r2SCAN+SOC gives KP4N7 (space group Pmn21, #31) an energy separation of the spin-split valence bands of 0.00 meV and a spin splitting of the conduction band of 0.00 meV.
r2SCAN+SOC predicts that C6H2F4 (space group P21/c) has an energy separation of the spin-split valence bands of 0.00 meV, a valence-band spin-splitting coefficient α of 0.00 eV Å, a spin splitting of the conduction band of 0.00 meV and a conduction-band spin-splitting coefficient α of 0.00 eV Å.
r2SCAN+SOC gives Ba2SiSe4 (space group Pnma) an energy separation of the spin-split valence bands of 0.00 meV, a valence-band spin-splitting coefficient α of 0.00 eV Å, a spin splitting of the conduction band of 0.00 meV and a conduction-band spin-splitting coefficient α of 0.00 eV Å.
r2SCAN+SOC predicts that Ba4SiSb4 (space group P42/nmc, #137) has an energy separation of the spin-split valence bands of 0.00 meV, a valence-band spin-splitting coefficient α of 0.00 eV Å, a spin splitting of the conduction band of 0.00 meV and a conduction-band spin-splitting coefficient α of 0.00 eV Å.
r2SCAN+SOC gives C4H14Cl2N2O6Zn (space group C2/c, #15) an energy separation of the spin-split valence bands of 0.00 meV, a valence-band spin-splitting coefficient α of 0.00 eV Å, a spin splitting of the conduction band of 0.00 meV and a conduction-band spin-splitting coefficient α of 0.00 eV Å.
r2SCAN+SOC gives FrScPo2 (space group P63/mmc, #194) an energy separation of the spin-split valence bands of 0.00 meV, a valence-band spin-splitting coefficient α of 0.00 eV Å, a spin splitting of the conduction band of 0.00 meV and a conduction-band spin-splitting coefficient α of 0.00 eV Å.
r2SCAN+SOC predicts that KN5 (space group Pnma, #62) has an energy separation of the spin-split valence bands of 0.00 meV, a valence-band spin-splitting coefficient α of 0.00 eV Å, a spin splitting of the conduction band of 0.00 meV and a conduction-band spin-splitting coefficient α of 0.00 eV Å.
r2SCAN+SOC predicts that Bi2S3 (space group C2/m, #12) has an energy separation of the spin-split valence bands of 0.00 meV, a valence-band spin-splitting coefficient α of 0.00 eV Å, a spin splitting of the conduction band of 0.00 meV and a conduction-band spin-splitting coefficient α of 0.00 eV Å.
r2SCAN+SOC gives Ti3Sn5S12 (space group Pm, #6) an energy separation of the spin-split valence bands of 2 meV and a spin splitting of the conduction band of 0.00 meV.
r2SCAN+SOC gives Ge3O4 (space group Pbam) an energy separation of the spin-split valence bands of 0.00 meV, a valence-band spin-splitting coefficient α of 0.00 eV Å, a spin splitting of the conduction band of 0.00 meV and a conduction-band spin-splitting coefficient α of 0.00 eV Å.
r2SCAN+SOC predicts that PtGeS (space group P213, #198) has an energy separation of the spin-split valence bands of 120 meV and a spin splitting of the conduction band of 9 meV.
r2SCAN+SOC predicts that AgMgGaSe3 (space group Cm, #8) has an energy separation of the spin-split valence bands of 0.00 meV, a spin splitting of the conduction band of 0.00 meV and a conduction-band spin-splitting coefficient α of 0.10 eV Å.